Calculated properties

[r2SCAN+rVV10] rhombohedral NdGa3(BO3)4 (#146): volume of the conventional unit cell (hexagonal axes, Z = 3) = 582.6 Å³, volume per atom = 9.710 Å³
[optB86b-vdW] Cs5SbI2 (P4/mmm): cell volume V = 382.2 Å³, number of atoms in the cell = 8, volume per atom = 47.78 Å³
[PET-OMAD-S (machine-learned potential)] rhombohedral LiNO3 (#167): volume of the conventional unit cell (hexagonal axes) = 283.9 Å³, number of formula units Z = 6, volume per atom = 9.465 Å³
[optB86b-vdW] rhombohedral AlSiS3 (#148): cell volume (hexagonal axes) = 578.4 Å³, number of formula units Z = 6
[r2SCAN+D3(BJ)] trigonal Sb2PI (#156): cell volume (Z = 3) = 341.6 Å³
[PET-MAD-S 1.6 (machine-learned potential)] half-Heusler TiPtGe: volume of the unit cell (12 atoms) = 210.5 Å³
[r2SCAN+U] KCaMoF6 (P-31c): conventional cell volume = 317.2 Å³, number of formula units Z = 2
[MACE-MPA-0+D3(BJ) (machine-learned potential)] monoclinic ordered LiTlS0.5Se1.5 (#5): conventional cell volume = 409.0 Å³, number of atoms in the cell = 16
[r²SCAN] half-Heusler ScPtSb (#216): unit-cell volume (12 atoms) = 256.3 Å³, volume per atom = 21.36 Å³
[HSE06] trigonal SnSiC (#164): unit cell volume (6 atoms) = 105.9 Å³
[PBEsol] monoclinic Al3Te2Se2 (#12): cell volume V (Z = 2) = 321.7 Å³
[PBEsol] tetragonal Cs2NaInClF5 (#107): cell volume V (20 atoms) = 394.4 Å³, volume per atom = 19.72 Å³